r2SCAN+rVV10 predicts that DySI (Pmmn) (at 300 K) has a phonon frequency below which 50% of the heat is carried of 54 cm-1 and a phonon frequency below which 90% of the heat is carried of 228 cm-1.

r2SCAN+rVV10 predicts that Ba2AsP (Cm) (at 300 K) has a phonon frequency below which 50% of the heat is carried of 43 cm-1 and a phonon frequency below which 90% of the heat is carried of 100 cm-1.

r2SCAN+rVV10 predicts that ordered Sr₀.₇₅Ca₀.₂₅S (P4/mmm) (at 600 K) has a phonon frequency below which 50% of the heat is carried of 61 cm-1 and a phonon frequency below which 90% of the heat is carried of 127 cm-1.

r2SCAN+rVV10 predicts that In4SbAs3 (P-43m) (at 300 K) has a phonon frequency below which 50% of the heat is carried of 32 cm-1 and a phonon frequency below which 90% of the heat is carried of 77 cm-1.

DFT-r2SCAN predicts that AlLaO₃ (Imma) (at 300 K) has a phonon frequency below which 50% of the heat is carried of 189 cm-1 and a phonon frequency below which 90% of the heat is carried of 463 cm-1.

DFT-r2SCAN gives NaO₃RbTi (C2/c) (at 600 K) a phonon frequency below which 50% of the heat is carried of 95 cm-1 and a phonon frequency below which 90% of the heat is carried of 512 cm-1.

r2SCAN+rVV10 predicts that FeS (Cmme) (at 300 K) has a phonon frequency below which 50% of the heat is carried of 61 cm-1 and a phonon frequency below which 90% of the heat is carried of 132 cm-1.

r2SCAN+U predicts that Ni5(SeO3)4Br2 (P-1) (at 300 K) has a phonon frequency below which 50% of the heat is carried of 41 cm-1 and a phonon frequency below which 90% of the heat is carried of 153 cm-1.

DFT-r2SCAN gives Ag₂CaO₁₂V₄ (P4/nbm) (at 600 K) a phonon frequency below which 50% of the heat is carried of 54 cm-1 and a phonon frequency below which 90% of the heat is carried of 774 cm-1.

r2SCAN+U gives LiMn₄O₈ (P2₁2₁2₁) (at 300 K) a phonon frequency below which 50% of the heat is carried of 71 cm-1 and a phonon frequency below which 90% of the heat is carried of 129 cm-1.

DFT-r2SCAN gives scheelite-type O₄SiZr (at 600 K) a phonon frequency below which 50% of the heat is carried of 108 cm-1 and a phonon frequency below which 90% of the heat is carried of 399 cm-1.

r2SCAN+rVV10 gives BaAu2GeSe4 (I222) (at 300 K) a phonon frequency below which 50% of the heat is carried of 24 cm-1 and a phonon frequency below which 90% of the heat is carried of 69 cm-1.